crystal, space group, theory, volume of the conventional unit cell (2 atoms) [Å³]
ZnMn, P4/mmm, GGA-PBEsol, 25.51